Computed values

Al3B3N4As2 [P3m1, no. 156] by GGA-PBEsol → unit cell volume 129.8 Å³, number of formula units Z 1, volume per atom 10.82 Å³
TaI2Cl3 [Pmmn, no. 59] by r2SCAN+D4 → unit cell volume (Z = 2) 457.1 Å³